DFT results

| Formula | Space group | Method | Result |
|---|---|---|---|
| PbCdTe2 | Pmn21 | GGA-PBEsol | volume of the conventional unit cell 247.5 Å³; number of formula units Z 2 |
| Hg2TiMnO6 | P4/mmm | GGA-PBE | volume of the conventional unit cell (Z = 1) 115.2 Å³ |
| Zn4SSeTe2 | P3m1, No. 156 | MACE-MPA-0 (machine-learned potential) | volume of the conventional unit cell (16 atoms) 413.6 Å³ |
| CuMg2AlTe4 | I-4, No. 82 | r²SCAN+rVV10 | volume of the conventional unit cell (16 atoms) 481.4 Å³; volume per atom 30.09 Å³ |
| MgO | Fm-3m | optPBE-vdW | volume of the conventional unit cell (Z = 4) 76.48 Å³ |
| TiPoO4 | Pnc2, No. 30 | r²SCANh | volume of the conventional unit cell 149.5 Å³; number of formula units Z 2; volume per atom 12.46 Å³ |
| Mg3MoO6 | R-3, No. 148 | r²SCAN | volume of the conventional unit cell (hexagonal axes, 60 atoms) 646.2 Å³ |
| CsLiCdO2 | P-1, No. 2 | HSE | volume of the conventional unit cell 175.1 Å³; number of formula units Z 2 |